Compound & Space group & Method & Result \\
\hline
cubic La$_{4}$AlTe$_{3}$ & Pm-3m & r2SCAN & unit-cell volume (Z = 1) 272.3 Å³ \\
orthorhombic SrRhZn$_{4}$ & Pmma & r2SCAN & conventional cell volume 231.5 Å³; number of atoms in the cell 12 \\
TiNbWAl & I4/mmm & rMS-RPBEl & volume of the unit cell (16 atoms) 264.1 Å³; volume per atom 16.51 Å³ \\
tetragonal FeAuSi$_{2}$ & P4/mmm & r2SCAN & volume of the unit cell 53.72 Å³; number of atoms in the cell 4 \\
orthorhombic Li$_{2}$ZnSiO$_{4}$ & Cmc2$_{1}$ & r2SCAN & unit cell volume (32 atoms) 323.8 Å³; volume per atom 10.12 Å³ \\
tetragonal SrGeO$_{2}$ & P4/n & r2SCAN & volume of the unit cell (32 atoms) 747.8 Å³ \\
wurtzite ZnS & - & Stillinger-Weber (force field) & conventional cell volume 78.99 Å³; number of atoms in the cell 4 \\
orthorhombic Cs$_{2}$K$_{3}$NaH$_{4}$Br$_{2}$ & Amm2 & BEEF-vdW & unit cell volume 828.1 Å³; number of atoms in the cell 24 \\